Calculated properties

At the r2SCAN+rVV10 and r2SCAN level, Sr2BiGaS5 (Cmc21) shows a largest clamped film e31f of 0.43 C/m² and a largest harvesting figure of 1.3 GPa.